Computed values

Compound, Space group, Theory, Result
AsNO7Te, P3, r2SCAN+D4, volume of the unit cell (Z = 1) 135.3 Å³
AgCuLa2, Pmn21, GGA-PBEsol, unit cell volume (Z = 2) 204.2 Å³
rock-salt GeS, Fm-3m, GGA-PBEsol, volume of the conventional unit cell (Z = 4) 152.0 Å³
Bi5La3Ti, P63/mcm, r2SCAN+rVV10, volume of the conventional unit cell (Z = 2) 531.5 Å³